Computed values

Task: estimate the r²SCAN result for the defect in Si with 1 extra As and 3 extra Si (q = +2, structure 858849).
Answer: energy from the start -2.37 eV